DFT results

[r²SCAN with HSE06 band edges] 6H-SiC (P63mc), phosphorus at the silicon position (P_Si), site 2b at 1/3 2/3 0.83 (remark: further charges may be stable): transition level above valence band (+1/0) = 2.83 eV, transition level below conduction band (+1/0) = 0.08 eV; vs experimental value: SiC (6H, P63mc): defect level below the conduction band = 80 meV (for P, donor, shallowest level), defect level below the conduction band = 0.085 eV (for P, donor)
[PBE0] cubic Y2O3, complex of a missing yttrium atom and a hydrogen interstitial defect (v_Y–H_i) (remark: the host may rearrange around v_Y–H_i(+1)): transition level above valence band (+1/-2) = 1.91 eV
[r²SCAN+U] Sr3CoO5 (I4/mcm): distance to the next valence band of its spin = 0.00 eV
[r²SCAN+U] Sr3Ni2O6 (R-3c): bulk modulus = 128 GPa